Ti₃NSe [Cmcm] was studied in r²SCAN, where its unit cell volume (Z = 4) equals 268.0 Å³.
Within PBEsol, AgCuIn₂S₄ [Fmm2] is found to have a volume of the conventional unit cell of 711.2 Å³ and a number of formula units Z of 4.
Within PET-OMat-S (machine-learned potential), LiBaYICl₅ [P1] is found to have a unit-cell volume of 286.4 Å³, a number of atoms in the cell of 9 and a volume per atom of 31.82 Å³.
Within MACE-MPA-0 (machine-learned potential), FeIr₂NbO₈ [Imm2] is found to have a conventional cell volume of 272.5 Å³, a number of atoms in the cell of 24 and a volume per atom of 11.35 Å³.
CdHg₃STe₃ [Amm2] was studied in SCAN, where its volume of the unit cell equals 515.0 Å³ and its number of formula units Z equals 2.
PtRhCu10 [C2/m] was studied in r2SCAN+D3(BJ)-ATM, where its volume of the unit cell (24 atoms) equals 286.2 Å³.
Cr₂PdTe₆ [P3̄1m] was studied in r2SCAN+rVV10, where its conventional cell volume (Z = 1) equals 232.4 Å³.
beta-WB [Cmcm] was studied in r²SCAN, where its unit cell volume equals 82.72 Å³ and its number of formula units Z equals 4.
KTlCu₄Nb₂S₈ [Pm] was studied in PBE0, where its volume of the conventional unit cell equals 393.7 Å³ and its number of atoms in the cell equals 16.
MgLa₂MoO₆ [R3̄] was studied in PBE, where its volume of the conventional unit cell (hexagonal axes, Z = 3) equals 383.8 Å³.
Within r²SCAN, LaBS₃ [Pna2₁] is found to have a unit cell volume (20 atoms) of 425.8 Å³.
KPt2S3 [R-3m] was studied in r²SCAN, where its unit cell volume (hexagonal axes, 36 atoms) equals 835.2 Å³.
Within r²SCAN, UIr₂Ge₂ [I4/mmm] (remark: not the ground state) is found to have a cell volume V (10 atoms) of 177.9 Å³ and a volume per atom of 17.79 Å³.
Within HSE06, ordered MoAs₀.₅P₀.₅ [Imm2] is found to have a conventional cell volume (8 atoms) of 119.8 Å³ and a volume per atom of 14.98 Å³.
LaScO₃ [P3m1] was studied in PBE, where its unit cell volume equals 71.41 Å³ and its number of formula units Z equals 1.
Within r²SCAN, BaAgIn₂ [R3m] is found to have a conventional cell volume (hexagonal axes) of 374.1 Å³ and a number of atoms in the cell of 12.